Simulation summary

Ni3Pt (space group P63/mmc) (on the lattice of Ni3Fe) was studied in LDA, where its N(E) within ~0.2 eV of EF equals 1.769 states/eV per atom, its electron spin polarization in an energy window around EF equals -49.53 %, its largest local spin magnetic moment μ_spin equals 0.552 μ_B and its μ_orb of the most magnetic element equals 0.007 μ_B.
Hf1 N8 Ta3 Ti4 (space group R-3m) was studied in r²SCAN, where its unscreened Drude plasma frequency ħω_p equals 7.88 eV, its ħω of the lowest plasmon equals 15.75 eV, its −ε1/ε2 at 633 nm equals 4.5, its solar absorptance at zero transmittance equals 14 %, its visible transmittance T_vis at a film thickness of 10 nm equals 52 % and its hyperbolic spectral bandwidth Δ(ħω) equals 0.00 eV.
Within r²SCAN, ordered Hf0.5Zr0.5Ru (space group Fm-3m) is found to have a bulk elastic modulus of 201 GPa.
orthorhombic perovskite ZnGeO3 was studied in GW (G0W0@r2SCAN), where its theoretical Eg equals 4.45 eV.
Ca2 La1 Rh9 (space group R-3m) was studied in r²SCAN, where its real part of the dielectric constant at a wavelength of 633 nm equals -13 and its ε2 at 633 nm equals 28.
Within r²SCAN, C2 In1 Si1 Zr4 (space group P-6m2) is found to have an occupation n_4d per Zr atom of 2.9, a normalized first moment of the occupied Zr 4d projected density of states about EF of -2.61 eV, an occupation n_5s per In atom of 1.2, a normalized first moment of the occupied In 5s projected density of states about EF of -5.25 eV, an occupation n_5p per In atom of 2.2 and a normalized first moment of the occupied In 5p projected density of states about EF of -2.27 eV.
Within HSE06, C on the N site in Ba4 N4 Ti1 (space group P-1) (site 2i at 0.08 0.64 0.14) (remark: further charges may be stable) is found to have a (+3/+2) thermodynamic transition level above the valence band edge of 0.40 eV, a (+3/+2) thermodynamic transition level below the conduction band edge of 1.27 eV, a (+2/0) thermodynamic transition level above the valence band edge of 0.83 eV, a (+2/0) thermodynamic transition level below the conduction band edge of 0.84 eV, an acceptor ionization energy (0/−1) of 0.96 eV and a (0/−1) thermodynamic transition level below the conduction band edge of 0.71 eV.
Within PET-OMat-S (machine-learned potential), Hf1 Mg3 Sc4 (space group P4/mmm) is found to have a G_Hill of 28.86 GPa, a Hill Young's modulus EH of 73.12 GPa, a C11 of 94.65 GPa, a C12 of 18.26 GPa, a C13 of 43.56 GPa and a C33 of 70.39 GPa.
Within r²SCAN, Sr2Au3AlSn4 (space group P-4m2) is found to have an ε2^inter(0.5 eV) of 41, an ε2^inter(0.75 eV) of 24, an ε2^inter(1 eV) of 18, an ε2^inter(1.25 eV) of 11, an ε2^inter(1.5 eV) of 17 and an ε2^inter(2 eV) of 20.
Within r²SCAN, the (001) surface of YbCu (space group Pnma) (ending in YbCu over YbCu) is found to have an outward relaxation of surface Yb atoms relative to the slab center of -0.01 Å and an outward relaxation of surface Cu atoms relative to the slab center of -0.25 Å.
Holes in Ag1 Cu2 Sb1 Se4 (space group I-42m) was studied in r2SCAN with spin–orbit coupling (remark: The undoped crystal's own electrons and holes change the coefficient by 10 μV/K or more up to 10²⁰ per cm³ at 300 K, up to 10²⁰ at 600 K and up to 10²¹ at 900 K, and the second set's often at heavier doping and lower temperature too. Those values, of which some even have their sign reversed, hang on the overlap, and on giving electrons and holes the same relaxation time. r2SCAN can close a real gap), where its maximum S²σ/τ at room temperature for abs(S) ≥ 100 μV/K equals 11 ×10¹⁰ W/(m K² s).
Within r2SCAN+rVV10, KBr (100) on CeO2 (111) is found to have an interfacial work of separation of 0.300 J/m^2, a shortest interatomic distance across the interface of 3.03 Å and an interface dipole (ID) of -0.295 eV.
Co1 Dy1 Si2 (space group Cmcm) was studied in r²SCAN, where its bulk elastic modulus equals 135 GPa.
Within HSE06, Os on Zr's site in amorphous ZrO2 (mean over sites) (remark: this method failed its lab check; a learned potential made the glass) is found to have a (−1/−2) thermodynamic transition level above the valence band edge of 3.79 eV and a (−1/−2) thermodynamic transition level below the conduction band edge of 1.41 eV.
Within a hydrogen-like model (on r2SCAN's band mass), Nb on the Ti site in anatase TiO2 (remark: a hydrogen-like estimate) is found to have a HSE06 donor ionization energy of 0.00 eV and a deepest defect transition level measured from the nearer of the VBM and CBM (HSE06) of 0.00 eV.
CsCl-type InLa (space group Pm-3m) was studied in AM05, where its cell volume per atom equals 29.7 Å^3/atom.
BaYGa2 (space group P4/mmm) was studied in r²SCAN, where its resistivity × MFP, worst axis equals 29.2 ×10⁻¹⁶ Ω m².
MnC18N5H16O4 (space group P-1) (+4.5% uniaxial strain along [001]) was studied in HSE06, where its theoretical Eg equals 2.82 eV.
Mg2ZrN2 (space group P-3m1) was studied in r2SCAN+SOC, where its heat of formation equals -1.20 eV atom⁻¹.
Ga1 Gd3 O6 (space group Cmc21) (temperature: 300, mass of: Ga, mass: 27.0) was studied in Boltzmann equation in r2SCAN, with Ga's mass set to 27 (remark: without scattering by spins), where its κl,b (300 K, BTE, r2SCAN, mass substitution on one element) equals 4.15 W/(m·K) and its κL along c at room temperature (r2SCAN BTE, mass of one atomic species changed) equals 6.23 W/(m·K).
Within r²SCAN, Pd1 Rh7 Te1 Zn6 (space group P4mm) is found to have a heat of formation of -0.40 eV atom⁻¹.
Within r²SCAN, La2 Pd1 Sn8 (space group P4/mmm) is found to have a hyperbolic spectral bandwidth Δ(ħω) of 0.00 eV and an average interband contribution to Im(ε) in the 800–2500 nm range of 69.
NdB6 (111) on CdP2 (110) was studied in r2SCAN+rVV10, where its shortest interatomic distance across the interface equals 1.97 Å and its interface dipole (ID) equals 0.249 eV.
Co1 Nb1 Pt1 Rh1 (space group Pmmm) was studied in r²SCAN, where its occupation n_5d per Pt atom equals 8.8 and its normalized first moment of the occupied Pt 5d projected density of states about EF equals -4.40 eV.